1. orthorhombic AgCo(SeO$_3$)$_2$ in No. 33: r²SCAN+U energy above hull (E$_{hull}$) 12 meV/atom, mass per unit volume 5.41 g/cm^3
2. monoclinic C$_{10}$H$_6$N$_2$S$_3$ in No. 4: r²SCAN+rVV10 energy above hull (E$_{hull}$) 274 meV/atom, E$_{coh}$ 5.12 eV/atom, mass per unit volume 1.69 g/cm^3
3. rhombohedral KSmS$_2$ in No. 166: r²SCAN+rVV10 (remark: 4f levels left out) energy above hull (E$_{hull}$) 0.0 meV/atom, mass per unit volume 3.96 g/cm^3
4. orthorhombic BaPb$_4$S$_5$ in No. 71: r²SCAN+rVV10 energy above hull (E$_{hull}$) 10 meV/atom, E$_{coh}$ 4.02 eV/atom, mass per unit volume 6.81 g/cm^3, formation energy with SOC -0.919 eV/atom
5. CsUCl6 in R-3m: r²SCAN+U energy above hull (E$_{hull}$) 22 meV/atom, mass per unit volume 3.36 g/cm^3
6. monoclinic C$_{10}$H$_6$N$_2$O$_4$Se$_2$ in No. 14: r²SCAN+rVV10 energy above hull (E$_{hull}$) 301 meV/atom, E$_{coh}$ 5.12 eV/atom, mass per unit volume 2.25 g/cm^3
7. rhombohedral Cs$_6$WCl$_{12}$ in No. 148: r²SCAN+rVV10 energy above hull (E$_{hull}$) 111 meV/atom, E$_{coh}$ 3.30 eV/atom, mass per unit volume 2.80 g/cm^3, formation energy with SOC -1.778 eV/atom
8. SrPdO2 in Cmcm: r²SCAN energy above hull (E$_{hull}$) 119 meV/atom, E$_{coh}$ 4.67 eV/atom, mass per unit volume 5.93 g/cm^3
9. ZnScInTe3 in P21/m: r²SCAN+rVV10 energy above hull (E$_{hull}$) 67 meV/atom, E$_{coh}$ 3.46 eV/atom, mass per unit volume 5.61 g/cm^3, formation energy with SOC -0.776 eV/atom
10. tetragonal KGa$_3$ in No. 119: r²SCAN energy above hull (E$_{hull}$) 0.0 meV/atom, E$_{coh}$ 2.57 eV/atom, mass per unit volume 4.33 g/cm^3
11. monoclinic Li$_2$NdTmSe$_4$ in No. 10: r²SCAN (remark: 4f levels left out) energy above hull (E$_{hull}$) 9 meV/atom, mass per unit volume 5.63 g/cm^3
12. trigonal Cs$_2$LiPuBr$_6$ in No. 164: r²SCAN+rVV10 energy above hull (E$_{hull}$) 11 meV/atom, E$_{coh}$ 3.56 eV/atom, mass per unit volume 4.81 g/cm^3, formation energy with SOC -1.968 eV/atom
13. Sr4PbCl10 in I4/m: r²SCAN+rVV10 energy above hull (E$_{hull}$) 13 meV/atom, E$_{coh}$ 4.23 eV/atom, mass per unit volume 3.61 g/cm^3, formation energy with SOC -2.603 eV/atom
14. RaCaGdBiO6 in C2/c: r²SCAN energy above hull (E$_{hull}$) 64 meV/atom, E$_{coh}$ 5.23 eV/atom, mass per unit volume 7.76 g/cm^3, formation energy with SOC -2.491 eV/atom
15. ScIn2I5 in Cm: r²SCAN+rVV10 energy above hull (E$_{hull}$) 99 meV/atom, E$_{coh}$ 2.98 eV/atom, mass per unit volume 4.58 g/cm^3, formation energy with SOC -0.864 eV/atom
16. monoclinic Na$_3$U$_2$VS$_6$ in No. 12: r²SCAN energy above hull (E$_{hull}$) 19 meV/atom, E$_{coh}$ 4.69 eV/atom, mass per unit volume 4.94 g/cm^3, formation energy with SOC -1.640 eV/atom
17. triclinic CrVO$_3$ in No. 1: r²SCAN+U energy above hull (E$_{hull}$) 9 meV/atom, mass per unit volume 5.05 g/cm^3
18. cubic Ca$_2$NF in No. 227: r²SCAN energy above hull (E$_{hull}$) 0.0 meV/atom, E$_{coh}$ 4.72 eV/atom, mass per unit volume 3.07 g/cm^3
19. monoclinic RbSbS$_3$ in No. 4: r²SCAN+rVV10 energy above hull (E$_{hull}$) 40 meV/atom, E$_{coh}$ 3.23 eV/atom, mass per unit volume 3.44 g/cm^3, formation energy with SOC -0.658 eV/atom
20. monoclinic ZnNiTe$_3$O$_8$ in No. 5: r²SCAN+U energy above hull (E$_{hull}$) 1 meV/atom, mass per unit volume 5.61 g/cm^3, formation energy with SOC -1.284 eV/atom
21. triclinic Na$_2$Mo$_2$O$_7$ in No. 2: r²SCAN energy above hull (E$_{hull}$) 45 meV/atom, E$_{coh}$ 5.19 eV/atom, mass per unit volume 3.13 g/cm^3 [experiment: Na2Mo2O7 (orthorhombic, Cmce): density 3.53 g/cm³]
22. orthorhombic KLiSb$_2$S$_4$ in No. 63: r²SCAN energy above hull (E$_{hull}$) 71 meV/atom, E$_{coh}$ 3.17 eV/atom, mass per unit volume 3.68 g/cm^3, formation energy with SOC -0.750 eV/atom
23. monoclinic NaTl$_2$SbBr$_6$ in No. 14: r²SCAN+rVV10 energy above hull (E$_{hull}$) 14 meV/atom, E$_{coh}$ 2.76 eV/atom, mass per unit volume 5.36 g/cm^3, formation energy with SOC -0.970 eV/atom
24. monoclinic Na$_3$ThTi$_2$Te$_6$ in No. 12: r²SCAN+rVV10 energy above hull (E$_{hull}$) 28 meV/atom, E$_{coh}$ 4.00 eV/atom, mass per unit volume 5.54 g/cm^3, formation energy with SOC -1.108 eV/atom
25. orthorhombic CsAcMnSe$_3$ in No. 63: r²SCAN+rVV10 energy above hull (E$_{hull}$) 44 meV/atom, E$_{coh}$ 4.40 eV/atom, mass per unit volume 5.22 g/cm^3, formation energy with SOC -1.700 eV/atom
26. Sr5Ca3Mn3Ti5O24 in P1: r²SCAN+U energy above hull (E$_{hull}$) 21 meV/atom, mass per unit volume 4.94 g/cm^3
27. Rb2Cu3PdF12 in R-3m: r²SCAN energy above hull (E$_{hull}$) 9 meV/atom, E$_{coh}$ 3.62 eV/atom, mass per unit volume 4.17 g/cm^3
28. triclinic C$_{15}$H$_{15}$NO$_2$ in No. 2: r²SCAN+rVV10 energy above hull (E$_{hull}$) 159 meV/atom, E$_{coh}$ 5.04 eV/atom, mass per unit volume 1.42 g/cm^3
29. Rb5NpF9 in Cmc21: r²SCAN+U energy above hull (E$_{hull}$) 0.0 meV/atom, mass per unit volume 4.73 g/cm^3
30. cubic Ra$_2$ZnPuO$_6$ in No. 225: r²SCAN energy above hull (E$_{hull}$) 0.0 meV/atom, E$_{coh}$ 5.15 eV/atom, mass per unit volume 9.42 g/cm^3, formation energy with SOC -2.729 eV/atom
31. rhombohedral Cs$_4$AcU$_3$Se$_8$ in No. 166: r²SCAN+rVV10 energy above hull (E$_{hull}$) 9 meV/atom, E$_{coh}$ 4.65 eV/atom, mass per unit volume 6.19 g/cm^3, formation energy with SOC -1.710 eV/atom
32. RbSrNbSe4 in P21/m: r²SCAN+rVV10 energy above hull (E$_{hull}$) 15 meV/atom, E$_{coh}$ 4.38 eV/atom, mass per unit volume 4.27 g/cm^3